First-principles data

perovskite O3ScV / hybrid DFT (HSE06) (remark: with a line 85% as strong at 508 cm⁻¹) / strongest IR-active phonon frequency from the HSE06 hybrid functional: 426 cm^-1